Computed values

LaY2Al3 (P4/mmm) / r²SCAN / ⟨V_Bader⟩(La): 25.2 Å^3 / ⟨V_Bader⟩(Y): 17.8 Å^3 / ⟨V_Bader⟩(Al): 29.3 Å^3
C12H8FeN10 (C2/m) / r²SCAN+rVV10 / dE_g/dP: 31.1 meV/GPa / computed dE_g/d ln V: -0.59 eV / computed hydrostatic deformation potential of the lowest direct gap (dE/d ln V): -0.76 eV / inverse volume compressibility: 19.1 GPa
La4Sn2O (I4/mmm) / r²SCAN / average Bader charge of La: 1.36 e / average Bader charge of Sn: -2.01 e / average Bader charge of O: -1.43 e
KCrP2S7 (C2), at 300 K / r²SCAN / median v_g of heat-carrying phonons along the direction of lowest κ: 1.2 km s⁻¹ / τ_median of heat carriers along the axis of smallest κ: 3.1 ps
CrAmOS2 (C2/m) / r²SCAN / computed E_g^dir: 0.16 eV / computed fundamental gap including spin–orbit effects: 0.14 eV
Sc5NiPt4 (P4/mmm) / r²SCAN / ε_2 at 3 eV excluding the intraband (Drude) term: 4.8 / ε_2 at 5 eV excluding the intraband (Drude) term: 18
inverse spinel Cd2SnO4 (Imma) / r²SCAN / density: 6.90 g/cm3 / E_compound − E_competing phases: 27 meV/atom / E_coh: 3.89 eV per atom
CsDySiS4 (P212121) / r²SCAN+rVV10 / elastic constant C11: 57.9 GPa / elastic constant C12: 16.4 GPa / elastic constant C13: 11.1 GPa / elastic constant C22: 75.7 GPa / elastic constant C23: 11.7 GPa / elastic constant C33: 51.5 GPa
Sr2RuH6 (Fm-3m) / GGA-PBEsol / static dielectric constant κ: 10.6
BaAgAuF6 (C2), [001]–[010] shear strain: +6.75% / HSE06 (remark: without LO-TO splitting) / top zone-centre optical mode: 625 cm-1
güggenite (Cu2MgO3) / r²SCAN+U / B_0: 112 GPa
Ba2SrSn2 (P4/mbm), 119Sn Mössbauer spectrum / r²SCAN / δ(Sn) relative to CaSnO3 or SnO2: 2.00 mm/s / Mössbauer quadrupole splitting of tin: -0.91 mm/s / principal EFG component V_zz at the Sn site: 10.3 ×10²¹ V/m² / tin electric field gradient (EFG) asymmetry parameter: 0.60
Zr2Mn3Ni4 (C2/m) / r²SCAN / B_0: 136 GPa
Ba2CrN3 (P-1) / r²SCAN / average Bader charge of Ba: 1.43 e / average Bader charge of Cr: 1.59 e / average Bader charge of N: -1.48 e
Ir7Ga (Fm-3m) / r²SCAN / modulus of rigidity: 189 GPa / E-modulus: 478 GPa / transverse contraction ratio: 0.27 / density: 20.7 g/cm3 / inverse volume compressibility: 342 GPa / universal elastic anisotropy index: 0.23
SrWN3 (C2/m), at 600 kelvin / r²SCAN / Λ_median of heat-carrying phonons: 17 nm / κ-weighted median phonon speed: 2.5 km s⁻¹ / median lifetime of the phonons responsible for heat conduction: 5.8 ps